formula  space group  system  functional  result  lab value
Zr2InN  P63/mmc  element: In  r²SCAN, harmonic  r2SCAN ratio of the top to the bottom of the first phonon gap (1 if gapless) 1.03; r2SCAN-calculated energy of zero-point motion 44.0 meV per atom; phonon entropy at 298 K calculated with r2SCAN 112.0 J/(mol K); mean vibration frequency of indium atoms with the r²SCAN meta-GGA 109 cm^-1; r²SCAN average force constant of indium 90 N/m; RMS displacement of In along one axis at 0 K (r2SCAN) 0.0387 Å  -
Zn$_6$Au$_5$Ru  Cmmm, no. 65  -  r²SCAN  distance to the convex hull 38 meV per atom; cohesive energy per atom 2.86 eV atom⁻¹; DOS(E$_F$) 0.34 per eV per atom; bare linear specific-heat coefficient γ$_b$ 9.5 mJ/(mol K²); volumetric mass density 13.44 g/cm³; spin-orbit-corrected formation energy per atom -0.186 eV atom⁻¹  -
Al$_3$Ga$_5$Ca$_2$  P$\bar{4}$m2, no. 115  -  r²SCAN  distance to the convex hull 65 meV per atom; cohesive energy per atom 3.26 eV atom⁻¹; DOS(E$_F$) 0.18 per eV per atom; bare linear specific-heat coefficient γ$_b$ 4.3 mJ/(mol K²); volumetric mass density 4.17 g/cm³  -
CaBa$_4$Se$_5$  R$\bar{3}$m, no. 166  -  r²SCAN+rVV10  isochoric molar heat capacity at 50 K 123 J/(mol K); isochoric molar heat capacity at 100 K 203 J/(mol K); isochoric molar heat capacity at 200 K 236 J/(mol K); isochoric molar heat capacity at 298 K 243 J/(mol K); isochoric molar heat capacity at 600 K 248 J/(mol K); isochoric molar heat capacity at 1000 K 249 J/(mol K)  -
Ga$_3$In$_3$Sc$_2$  Pmmm, no. 47  -  r²SCAN  distance to the convex hull 39 meV per atom; cohesive energy per atom 3.39 eV atom⁻¹; DOS(E$_F$) 0.42 per eV per atom; bare linear specific-heat coefficient γ$_b$ 7.92 mJ/(mol K²); volumetric mass density 6.72 g/cm³  -
TiS2  Pa-3  -  PBEsol+DMFT  electronic specific heat coefficient 1.923 mJ/(mol K²)  TiS2 (P-3m1): Sommerfeld coefficient = 0.81 mJ/(mol K²) (powder, low-temperature heat capacity)
MoAu$_4$O$_4$  P2$_1$/c, no. 14  -  PET-MAD, harmonic, on a structure that the potential relaxed and DFT didn't  ω$_{upper}$/ω$_{lower}$ of the lowest phonon gap (MLIP, 1 if none) 1.03; zero-point vibrational energy (ZPVE) from a machine-learning interatomic potential 49.2 meV per atom; vibrational entropy at 298 K by a learned potential 279.9 J/(mol K)  -
Y$_3$SiTe$_2$  Immm, no. 71  -  r²SCAN+rVV10, harmonic, at constant volume  harmonic phonon specific heat C$_{ph}$ at 298 K using the r2SCAN functional 142.2 J/(mol K)  -